| Compound | Space group | System | Theory | Remark | Highest phonon wavenumber at q = 0 (without LO–TO splitting) [cm⁻¹] |
|---|---|---|---|---|---|
| α-KrF2 | I4/mmm, tetragonal | P = 6 GPa | rVV10 | without LO-TO splitting | 477 |
| orthorhombic MgZnMnO4 | Imma, orthorhombic | - | r2SCAN+U | without LO-TO splitting | 694 |